First-principles data

r2SCAN+rVV10 run on Sc4HfCu in P4/mmm finished: cell volume V = 131.0 Å³, number of formula units Z = 1
DFT-PBE run on Nb2NO in R-3m finished: cell volume V (hexagonal axes, Z = 3) = 136.6 Å³